[HSE06] Mg2PI in Pna21: volume = 30.3 Å³/atom
[r2SCAN] monoclinic RhIr2Zn in C2/m: electrons per atom (filled shells, Rh 4d) = 8.3, band centre from the Fermi level (filled shells, Rh 4d) = -2.96 eV, electrons per atom (filled shells, Ir 5d) = 8.0, band centre from the Fermi level (filled shells, Ir 5d) = -3.43 eV, electrons per atom (filled shells, Zn 3d) = 10, band centre from the Fermi level (filled shells, Zn 3d) = -7.39 eV
[PBEsol] orthorhombic BaPbNCl in Pmm2, at 1.5 GPa: density of states within about 0.2 eV of the Fermi level = 0.253 states/eV per atom, mean Fermi velocity = 4.272 10⁵ m/s
[r2SCAN] orthorhombic RuRh2Al8 in Immm: volume = 14.7 Å³/atom